Calculated properties

We ran r2SCAN+rVV10 on TlMnPuSe3 (Cmcm, No. 63) and found that its electrons per atom (filled shells, Pu 5f) is 5.3, its band centre from the valence band top (filled shells, Pu 5f) is -0.73 eV, its electrons per atom (filled shells, Se 4p) is 4.6 and its band centre from the valence band top (filled shells, Se 4p) is -2.79 eV.

When ordered Bi2Se1.5S1.5 (R3m, No. 160) is calculated with r2SCAN+rVV10, the shear modulus is 21 GPa and the Young's modulus is 53 GPa.